Simulation summary

VSbO5 [C2/c]
functional: r²SCAN+U
crystallographic density D_x: 4.16 g/cm³
energy above the convex hull of competing phases: -34 meV atom⁻¹

Cs5TlSc2(BO3)4 [P1]
functional: r2SCAN
crystallographic density D_x: 4.26 g/cm³
energy above the convex hull of competing phases: 10 meV atom⁻¹
cohesive energy per atom: 5.58 eV/atom

Cu2Ag2AuZn2 [C2/m]
functional: r2SCAN
interband ε_2 at 3 eV: 8.0
interband ε_2 at 5 eV: 4.0

wurtzite AlSb [P63mc], O on Sb's site
functional: r²SCAN+rVV10 with HSE06 band edges
remark: further charges may be stable
no. of unpaired electrons for defect charge +1: 0.00
no. of unpaired electrons for defect charge -1: 0.00
no. of unpaired electrons for defect charge -2: 1

TaRu on a 4H-SiC(0001) substrate
functional: r²SCAN with HSE06 band edges
remark: this method failed its lab check
n-type Schottky barrier height: 1.05 eV
p-type Schottky barrier height: 2.08 eV

Sc5Bi [Cmmm]
functional: r2SCAN
formation energy from the elements: -0.3 eV/atom

CsCa(CO3)F [P-62m]
functional: r2SCAN
m_e* (DOS): 0.57 m_e
conduction-band effective DOS at 300 K: 1.1e+19 per cm³
energy offset of the second conduction band from the first: 0.45 eV
hole effective mass: 7.0 m_e
m_dh*: 6.1 m_e
effective density of states in the valence band at 300 K: 3.8e+20 per cm³

ZrNb4 [C2/m]
functional: MACE-MPA-0 (machine-learned potential)
remark: doubtful: it relaxed to a cell whose proportions differ from the given one's by over 8%
average volume per atom: 19 Å^3/atom